trigonal Hf2N2S(0001) covered by hexagonal VB2(10-12) / r²SCAN+rVV10 / shortest distance across 1.56 Å / interface dipole -0.85 eV
Cu3Au-type Mn3Ge, (001) plane strained biaxially by +2%, remaining dimensions unchanged / r²SCAN / lowest optical phonon at the zone centre (negative if imaginary) 169.0 cm⁻¹